Computed values

orthorhombic NiB (Cmcm)
functional: r2SCAN meta-GGA
permittivity at 633 nm (ε1): 5.9
permittivity at 633 nm (ε2): 20

tetragonal Y₂PdRh (P4/mmm)
functional: r2SCAN meta-GGA
resistivity at 300 K: 11 μΩ cm

cubic LiAlC (F4̄3m), Hᵢ
functional: r2SCAN, against HSE06's band edges
defect's donor level, below the conduction-band bottom: 0.07 eV
defect's acceptor level, above the valence-band top: 1.48 eV
defect's deepest level, from the nearer band edge: 0.07 eV
formation energy of interstitial H⁺ at the valence-band top: 0.61 eV

tetragonal Sc₂WO₆ (P4₂/mnm)
functional: r2SCAN meta-GGA
rms displacement at 298 K (Sc, c): 0.061 Å
rms displacement at 298 K (Sc, perpendicular to c): 0.076 Å
rms displacement at 298 K (W, c): 0.052 Å
rms displacement at 298 K (W, perpendicular to c): 0.060 Å
rms displacement at 298 K (O, c): 0.070 Å
rms displacement at 298 K (O, perpendicular to c): 0.079 Å

monoclinic NiPt₃Si₄ (P2₁/m), at 300 kelvin
functional: r2SCAN meta-GGA
median free path (heat carriers): 31 nm
median speed (heat carriers): 2.2 km/s
median lifetime (heat carriers): 12 ps

monoclinic Fe(SeO₄)F (C2/c)
functional: r2SCAN+U
nearest neighbours (Se–O): 1.64 Å
nearest neighbours (Fe–F): 1.95 Å

Ba2Mg2Sb3 (C2/m)
functional: HSE06+SOC
undoped carriers of each sign (600 K): 1.2e+17 per cm³
undoped carriers of each sign (900 K): 1.9e+18 per cm³

alpha-Li₅AlO₄, Vac_Li, 8c lattice site at (0.14, 0.1, 0.39) in reduced coordinates
functional: r2SCAN with HSE06 band edges
remark: further charges may be stable
transition level above valence band (0/-1): 1.96 eV
transition level below conduction band (0/-1): 4.67 eV

alpha-quartz GeO2 (P3121), F on O's site next to Si on Ge's site
functional: HSE06 hybrid DFT
remark: F_O–Si_Ge(-1) has rearranged away from the named sites
binding energy (positive if they attract) (F_O(-1) + Si_Ge(0) → F_O–Si_Ge(-1)): -0.34 eV

tetragonal ordered Cd₀.₅Hg₀.₅Se (I4̄2d)
functional: r2SCAN meta-GGA
volume: 29 Å³/atom

tetragonal Zr₃Ni₂Ru (P4/mmm)
functional: r2SCAN meta-GGA
interband ε2 (0.5 eV): 83
interband ε2 (0.75 eV): 45
interband ε2 (1 eV): 34
interband ε2 (1.25 eV): 28
interband ε2 (1.5 eV): 24
interband ε2 (2 eV): 15

defect chalcopyrite CdGa₂Se₄ (I4̄)
functional: r2SCAN meta-GGA
remark: signs depend on the cell's orientation
second-harmonic coefficient (d14): -33.7 pm/V
second-harmonic coefficient (d31): -7.17 pm/V

Rb2Cr2O7 (C2/c)
functional: r2SCAN shifted to the HSE06 gap
refractive index at 589 nm (at 32° from a): 1.89
refractive index at 589 nm (along b): 1.94
refractive index at 589 nm (at 30° from c): 1.98
measured: Rb2Cr2O7 (phase not stated): refractive index 1.712 (at 589 nm, least principal value)

monoclinic BeSiAsP (Cc), Vac_Si, in the growth regime where the defect forms most readily
functional: r2SCAN with HSE06 band edges
remark: further charges may be stable
formation energy with Fermi level in mid gap: 2.61 eV

orthorhombic HfTiRu (Amm2)
functional: r2SCAN meta-GGA
colour CIELAB (L*): 80
colour CIELAB (a*): 1
colour CIELAB (b*): 1
colour CIELAB (C*): 2

rhombohedral Zr₃B₃N (R3m)
functional: r2SCAN meta-GGA
volume: 12 Å³/atom

Bi6TeO12 (R-3), Sn on Bi's site, in the growth that favours it most
functional: r2SCAN+rVV10 with HSE06 band edges
formation energy with Fermi level in mid gap: 1.54 eV

α-MoTe₂
functional: evGW0
computed band gap: 1.1 eV
measured: band gap 1.0 eV (2H, bulk, indirect)

face-centered cubic rhodium (100)/α-B₆O (011̄2) junction, fit 2
functional: r2SCAN+rVV10
shortest distance across: 2.06 Å
interface dipole: 0.0231 eV

melt-quenched amorphous ZrYLaHfOx (Zr:Y:La:Hf = 47:28:18:7)
functional: r2SCAN meta-GGA
remark: a learned potential made the glass
static dielectric constant: 21.519

Sr2ZnGeSi2 (P63/mmc)
functional: r2SCAN meta-GGA
interband ε2 (0.5 eV): 13
interband ε2 (0.75 eV): 15
interband ε2 (1 eV): 23
interband ε2 (1.25 eV): 11
interband ε2 (1.5 eV): 11
interband ε2 (2 eV): 12

orthorhombic ordered In₀.₅Ga₀.₅As₀.₅Sb₀.₅ (P222₁)
functional: SevenNet-0 (machine-learned potential)
formation energy: -0.2 eV/atom

tetragonal ordered CuIn₀.₅Ga₀.₅Te₂ (I4̄)
functional: r2SCAN+SOC
remark: The undoped crystal's own electrons and holes change the coefficient by 10 μV/K or more up to 10¹⁸ per cm³ at 600 K and up to 10¹⁹ at 900 K, and the second set's often at heavier doping and lower temperature too. Those values, of which some even have their sign reversed, hang on the gap, and on giving electrons and holes the same relaxation time. r2SCAN usually makes a gap too narrow. HSE06 gives these bands a gap of 1.00 eV
undoped conductivity over relaxation time (a, 300 K): 0.00011 ×10¹⁸ per Ω m s
undoped conductivity over relaxation time (a, 600 K): 0.028 ×10¹⁸ per Ω m s
undoped conductivity over relaxation time (a, 900 K): 0.25 ×10¹⁸ per Ω m s
undoped conductivity over relaxation time (c, 300 K): 9.7e-05 ×10¹⁸ per Ω m s
undoped conductivity over relaxation time (c, 600 K): 0.025 ×10¹⁸ per Ω m s
undoped conductivity over relaxation time (c, 900 K): 0.21 ×10¹⁸ per Ω m s

La4Sb3 (I-43d), (211) surface, ending in La over Sb
functional: r2SCAN+rVV10
work function: 2.1 eV

cubic YAuPd₄ (F4̄3m)
functional: PET-OMat-S (machine-learned potential)
bulk modulus: 131 GPa

trigonal Ba₆Sr₄V₆O₂₅ (P3)
functional: HSE06 hybrid DFT
computed least direct gap: 3.67 eV

hexagonal Ca₃(BO₃)P (P6₃/mmc), at 600 kelvin
functional: r2SCAN meta-GGA
median free path (heat carriers): 7.2 nm
median speed (heat carriers): 3.5 km/s
median lifetime (heat carriers): 2.1 ps

yttrium diboride/4H-SiC (0001)
functional: r2SCAN meta-GGA
interface energy: 1.65 J/m²

rhombohedral CuAuSn (R3̄m), lattice parameters set to CuInSn values
functional: DFT (PBEsol)
density of states within about 0.2 eV of the Fermi level: 0.390 states/eV per atom
Drude plasma energy (mean over directions): 6.731 eV
Drude plasma energy (in the basal plane): 7.181 eV
Drude plasma energy (along c): 5.724 eV
resistivity times mean free path, ρλ (mean over directions): 11.03 10⁻¹⁶ Ω m²
resistivity times mean free path, ρλ (in the basal plane): 9.884 10⁻¹⁶ Ω m²

tetragonal NaReO₄ (I4₁/a), hole-type charge carriers
functional: HSE06+SOC
highest power factor over relaxation time (300 K): 13 ×10¹⁰ W/(m K² s)
highest power factor over relaxation time (600 K): 24 ×10¹⁰ W/(m K² s)
highest power factor over relaxation time (900 K): 28 ×10¹⁰ W/(m K² s)

Sc6BiAs2S3 (C2/m)
functional: r2SCAN meta-GGA
field gradient Vzz (Bi): 10.3 ×10²¹ V/m²
field gradient's asymmetry (Bi): 0.19
quadrupole coupling size (Bi): 105 MHz
highest NQR line (Bi): 17.4 MHz
field gradient Vzz (As): 0.76 ×10²¹ V/m²
field gradient's asymmetry (As): 0.34

tetragonal Ag₅FI₄ (I4/mmm)
functional: PET-MAD-S 1.6+D3(BJ) (machine-learned potential)
lowest optical phonon at the zone centre (negative if imaginary): -37.68 cm⁻¹